Simulation summary

When CsLuInF7 [Amm2] is calculated with DFT-PBEsol, the static εr is 8.

When NiGe2 (nickel digermanide) [No. 225] is calculated with HISS, the DOS within ~0.4 eV of EF is 0.269 states/eV per atom, the polycrystalline shear modulus in the Voigt-Reuss-Hill approximation is 38.94 GPa, the VRH-averaged elastic modulus E is 106.1 GPa, the elastic constant C11 is 173.2 GPa, the elastic constant C12 is 106.3 GPa and the elastic constant C44 is 43.12 GPa.

When A15 Nb3Ga is calculated with DFT-PBEsol, the volumetric mass density is 8.61 g cm⁻³, the energy above the convex hull of competing phases is 44 meV/atom and the electronic density of states at the Fermi level N(EF) is 1.64 per eV per atom.

When Rb2BiSbO4 [No. 5] is calculated with r²SCAN shifted to the HSE06 gap, the refractive index nb at 589 nm is 1.91, the refractive index (589 nm, nearly ⊥ bc plane) is 1.97 and the refractive index (589 nm, 8° from c) is 2.10.

We ran PBEsol+D3(BJ) on ZnS (zinc sulphide) [No. 186] (10 GPa) and found that its calculated band-gap energy is 2.5 eV. In experiments on ZnS (phase not stated) at ambient pressure, the band gap is 3.54 eV (bulk).

We ran r²SCAN+U on Sr8CoFe7O24 [No. 221] and found that its net magnetic moment μ is 0.8 Bohr magnetons per atom.

We ran DFT (r2SCAN) on La2RuRh3P4 [P-4m2] and found that its ε2^inter(3 eV) is 12 and its ε2^inter(5 eV) is 9.6.

When Pb6Bi2Po2S7 [R-3m] is calculated with r²SCAN+rVV10, the Vzz(Bi) is 0.98 ×10²¹ V/m², the EFG asymmetry parameter η at the Bi site is 0.00, the magnitude of the Bi quadrupole coupling constant is 10.0 MHz, the Bi NQR frequency ν_NQR (highest line) is 1.67 MHz, the Vzz(Po) is 15.6 ×10²¹ V/m² and the EFG asymmetry parameter η at the Po site is 0.00.

We ran r²SCAN+rVV10 shifted to the HSE06 gap on C8H18F6O6P2S2 [R-3m] and found that its zero-frequency electronic refractive index is 1.57, its optical dielectric constant is 2.46, its optical constant n at 589 nm is 1.58, its birefringence in the long-wavelength limit is 0.016, its birefringence at 589 nm is 0.015 and its νd is 68.

When the CoSi/Si(110) metal-semiconductor junction is calculated with DFT (r2SCAN), the specific interface energy γi is 1.64 J m-2.

When TiNb2Ge6 [No. 21] is calculated with DFT (r2SCAN), the mean Ti Bader volume is 10.6 Å^3, the mean Nb Bader volume is 14.7 Å^3 and the mean Ge Bader volume is 17.4 Å^3.

We ran r²SCAN + spin-orbit coupling on holes in Ba2NF [R-3m] (remark: The undoped crystal's own electrons and holes change the coefficient by 10 μV/K or more up to 10¹⁹ per cm³ at 900 K, and the second set's often at heavier doping and lower temperature too. Those values, of which some even have their sign reversed, hang on the gap, and on giving electrons and holes the same relaxation time. r2SCAN usually makes a gap too narrow. HSE06 gives these bands a gap of 1.89 eV) and found that its S (600 K, doping 1e+18 cm⁻³) is 851 μV K⁻¹, its S (600 K, doping 1e+19 cm⁻³) is 654 μV K⁻¹, its S (600 K, doping 1e+20 cm⁻³) is 455 μV K⁻¹ and its S (600 K, doping 1e+21 cm⁻³) is 256 μV K⁻¹.